Simulation summary

| Compound | Symmetry | Theory | Remark | Magnetic moment [μB per atom] |
|---|---|---|---|---|
| Cs2CuTaS4 | Fddd | HSEsol | - | 0.00 |
| Cu3Cl4 | P2_1/c | r²SCAN | the magnetic order is undecided | 0.14 |
| TiTa3BeB | Aem2 | r²SCAN | - | 0.00 |
| KI | Fm-3m | r2SCAN+U | - | 0.00 |
| LiMoAlSi | F-43m | r²SCAN | - | 0.00 |
| LaPtGa3 | I4mm | r²SCAN | - | 0.00 |
| LaAuAs2 | Fmm2 | r²SCAN | - | 0.00 |
| Mn9O8F2 | C2 | r2SCAN+U | the magnetic order is undecided | 0.00 |
| Nb2RuP3 | R32 | r²SCAN | - | 0.00 |
| LiMnTe2 | P-3m1 | r²SCAN | - | 1.00 |
| CsCl-type VMn | - | GGA-PBE | - | 0.00 |
| LaFeH7 | R3m | r²SCAN | - | 0.00 |
| InGa3BiSb3 | R3m | r2SCAN+rVV10 | - | 0.00 |
| InSe | C2/m | vdW-DF3-opt2 | - | 0.00 |
| InAlO3 | R3m | optB86b-vdW | - | 0.00 |
| (NO)(ClF2) | Cm | r2SCAN+rVV10 | - | 0.00 |
| α-K2ZnBr4 | - | r2SCAN+rVV10 | - | 0.00 |
| ThAuBi | P-6m2 | r2SCAN+rVV10 | - | 0.00 |
| K2HfO3 | P6_3/mcm | r²SCAN | - | 0.00 |
| CsAl2F7 | R-3m | GGA-PBE | - | 0.00 |
| RbReO4 | I41/amd | r²SCAN | - | 0.00 |
| BaMgSiH | P4/nmm | r2SCAN+rVV10 | - | 0.00 |
| BiCdO2I | Cmc2_1 | r2SCAN+rVV10 | - | 0.00 |
| CaSbS2I | C2/m | r2SCAN+rVV10 | - | 0.00 |
| YCu | Pm-3m | GGA-PBEsol | - | 0.00 |
| zinc-blende AgBr | - | r²SCAN | - | 0.00 |
| Li4PbO4 | P-43m | r2SCANh | - | 0.00 |
| YNiO3 | R-3 | r2SCAN+U | - | 0.20 |
| HfZrO4 | I-4m2 | r²SCAN | - | 0.00 |
| Ba2LaInSe5 | Cmc2_1 | r2SCAN+rVV10 | - | 0.00 |
| N2S5O4Cl4 | C2 | r2SCAN+D4 | - | 0.00 |
| NaScF4 | C2/c | r²SCAN | - | 0.00 |